Computed values

Al1 Sn1 Ti6 (P6̄m2, no. 187) was studied in DFT (r2SCAN), where its spectral reflectance R(λ) at 450 nm equals 51 %, its spectral reflectance R(λ) at 550 nm equals 55 %, its spectral reflectance R(λ) at 633 nm equals 56 % and its spectral reflectance R(λ) at 650 nm equals 55 %.
Within DFT (r2SCAN), Ag2 Ca3 In1 (P4/mmm, no. 123) is found to have a spectral reflectance R(λ) at 450 nm of 49 %, a spectral reflectance R(λ) at 550 nm of 50 %, a spectral reflectance R(λ) at 633 nm of 64 % and a spectral reflectance R(λ) at 650 nm of 66 %.
Within DFT (r2SCAN), ordered Mg₀.₅Zn₀.₅Ag (Imm2, no. 44) is found to have a spectral reflectance R(λ) at 450 nm of 77 %, a spectral reflectance R(λ) at 550 nm of 70 %, a spectral reflectance R(λ) at 633 nm of 76 % and a spectral reflectance R(λ) at 650 nm of 78 %.
As1 Bi3 Ga4 (R3m, no. 160) was studied in r2SCAN+rVV10, where its spectral reflectance R(λ) at 450 nm equals 39 %, its spectral reflectance R(λ) at 550 nm equals 41 %, its spectral reflectance R(λ) at 633 nm equals 42 % and its spectral reflectance R(λ) at 650 nm equals 43 %.